DFT results

We ran r2SCAN meta-GGA on MnSe (manganese selenide) (Fm-3m) and found that its unit cell volume is 163.6 Å³, its number of formula units Z is 4 and its volume per atom is 20.45 Å³.

We ran DFT (PBEsol) on Si2GeC (P-4m2) and found that its unit cell volume is 59.57 Å³ and its number of formula units Z is 1.

We ran MACE-MPA-0 (machine-learned potential) on Al2PtEu (Cmcm) and found that its unit cell volume is 328.6 Å³, its number of atoms in the cell is 16 and its volume per atom is 20.54 Å³.

When TaIrO4 (I4_1md) is calculated with r2SCAN+rVV10, the unit cell volume (24 atoms) is 270.7 Å³.

When GeSc2Te4 (I-4) is calculated with HSE06 hybrid DFT, the unit cell volume (14 atoms) is 528.9 Å³.

We ran MACE-MPA-0 (machine-learned potential) on HfTa5C3Ge3 (P3m1) and found that its unit cell volume is 207.9 Å³ and its number of formula units Z is 1.

When AgTe2Se (I4/mmm) is calculated with DFT (PBE), the unit cell volume (8 atoms) is 209.7 Å³ and the volume per atom is 26.22 Å³.

We ran GFN1-xTB (tight binding) on Ge3Si (P6_3mc) and found that its unit cell volume is 189.7 Å³, its number of formula units Z is 2 and its volume per atom is 23.71 Å³.

When TiPt3 (I4/mmm) is calculated with r2SCAN meta-GGA, the unit cell volume (8 atoms) is 120.9 Å³.

We ran r2SCAN+D3(BJ) on Cd2Li2Na2Se3S (C2) and found that its unit cell volume is 455.6 Å³ and its number of formula units Z is 2.

We ran DFT-LDA on ZnTe (C222) and found that its unit cell volume (12 atoms) is 293.1 Å³ and its volume per atom is 24.42 Å³.

When Ba2NiAg3Si2 (P3m1) is calculated with HSE06 hybrid DFT, the unit cell volume is 192.9 Å³ and the number of formula units Z is 1.

When Fe2CoPt (Amm2) is calculated with DFT (PBE), the unit cell volume (Z = 6) is 306.3 Å³.

We ran LAK on CuAu-ordered GaP0.5As0.5 and found that its unit cell volume is 89.55 Å³, its number of atoms in the cell is 4 and its volume per atom is 22.39 Å³.

We ran MACE-MPA-0 (machine-learned potential) on ordered HfGa0.5Al0.5 (Fm-3m) and found that its unit cell volume (16 atoms) is 302.1 Å³.

We ran r2SCAN meta-GGA on MnCaB4 (Pbam) and found that its unit cell volume (24 atoms) is 231.8 Å³.